Calculated properties

Q: What does LDA+U give for SnVAsO6 (P312) (remark: not the ground state)?
A: The volume per atom is 10 Å3/atom.

Q: What does DFT-r2SCAN give for monoclinic CaPb₂WO₆ (P2₁/c)?
A: The volume per atom is 14 Å3/atom.